Calculated properties

Hf3Rh2CuZn3 [P-62m, No. 189]; DFT (r2SCAN); mean Bader charge (Hf) 1.63 e; mean Bader charge (Rh) -1.72 e; mean Bader charge (Cu) -0.72 e; mean Bader charge (Zn) -0.24 e